{"formula": "InCdSbTe", "sg": "R3m, No. 160", "case": "vacant Sb site", "xc": "r2SCAN+rVV10 with HSE06 band edges", "remark": "further charges may be stable", "zero phonon line (hole capture at charge 0) [eV]": 0.60, "relaxation energy (hole capture at charge 0) [eV]": 0.55, "mean phonon energy (hole capture at charge 0) [meV]": 5, "lower bound on the Huang Rhys factor (hole capture at charge 0)": 116.8, "classical barrier to nonradiative capture (hole capture at charge 0) [eV]": 0.00}
{"formula": "MgRh2In intermetallic", "sg": "Cmcm, No. 63", "xc": "SevenNet-0 (machine-learned potential)", "volume [Å³ per atom]": 16.2}